Computed values

With r2SCAN, we obtain for orthorhombic RhPt14Sb in Cmmm an electronic DOS at the Fermi energy of 1.05 per eV per atom.

Calculations on tetragonal Ti2NbSi2 in P4/mbm with r2SCAN yield an electronic DOS at the Fermi energy of 0.45 per eV per atom.

Calculations on tetragonal TiVH4 in P4/mmm with r2SCAN yield an electronic DOS at the Fermi energy of 0.26 per eV per atom.

Calculations on BaAu11Al in C2/m with r2SCAN yield an electronic DOS at the Fermi energy of 0.26 per eV per atom.

With r2SCAN, we obtain for Mg6PtAu in R-3m an electronic DOS at the Fermi energy of 0.27 per eV per atom.

With r2SCAN, we obtain for tetragonal Sc3ZrCu2 in P4mm an electronic DOS at the Fermi energy of 0.98 per eV per atom.

With r2SCAN, we obtain for rhombohedral Mn2GaC in R-3m an electronic DOS at the Fermi energy of 0.27 per eV per atom.

Calculations on tetragonal Sr2Au4In2Al in I4/mmm with r2SCAN yield an electronic DOS at the Fermi energy of 0.36 per eV per atom.

Calculations on orthorhombic Y3Rh7P2 in Cmmm with r2SCAN yield an electronic DOS at the Fermi energy of 0.53 per eV per atom.

Calculations on orthorhombic Pd2Cu5Zn in Pbam with r2SCAN yield an electronic DOS at the Fermi energy of 0.22 per eV per atom.

Calculations on monoclinic YFe11Si in C2/m with r2SCAN yield an electronic DOS at the Fermi energy of 0.66 per eV per atom.

With r2SCAN, we obtain for monoclinic Y4BiSeS2 in P2/m an electronic DOS at the Fermi energy of 0.35 per eV per atom.

Calculations on LaSc2Ag2In2 in R-3m with r2SCAN yield an electronic DOS at the Fermi energy of 0.63 per eV per atom.

Calculations on tetragonal RhAl5 in I4/mcm with r2SCAN yield an electronic DOS at the Fermi energy of 0.29 per eV per atom.

With r2SCAN, we obtain for TiW3B4 in Pmm2 an electronic DOS at the Fermi energy of 0.34 per eV per atom.